First-principles data

Within r2SCAN, the 155Gd Mössbauer spectrum of Zn₅Gd₄Ge₆ (Cmc2₁) is found to have a mean IS (vs. SmPd₃ source) of 0.56 mm/s.